PuBaCl5 (space group C2/c); r²SCAN+U; net magnetic moment per formula unit: 5.00 μB
CuCrOS (space group Pm); BLYP; net magnetic moment per formula unit: 0.00 μB
Ba2PO4I (space group Pbca); r²SCAN+rVV10; net magnetic moment per formula unit: 0.00 μB
Ca3ScAlSb4 (space group Pnnm); r2SCAN; net magnetic moment per formula unit: 0.00 μB
FeSn2C6N6 (space group P-3); r²SCAN+rVV10; net magnetic moment per formula unit: 0.00 μB
GeH6C2P2O6 (space group P63); r²SCAN+rVV10; net magnetic moment per formula unit: 0.00 μB
vanadium(III) oxychloride (space group Pmmn); rVV10 (remark: in its own antiferromagnetic order); net magnetic moment per formula unit: 0.00 μB
BiW3V2 (space group I4/mmm); r2SCAN; net magnetic moment per formula unit: 1.30 μB
Ga2IrFeLa (space group I-4m2); r2SCAN (remark: another spin order may be lower); net magnetic moment per formula unit: 2.47 μB
Sc5Eu2O9 (space group C2/m); r2SCAN; net magnetic moment per formula unit: 0.00 μB
gadolinium orthoferrite (GdFeO3); optB88-vdW (remark: in its own antiferromagnetic order); net magnetic moment per formula unit: 0.00 μB
GdSc3O6 (space group R-3m); r2SCAN; net magnetic moment per formula unit: 0.00 μB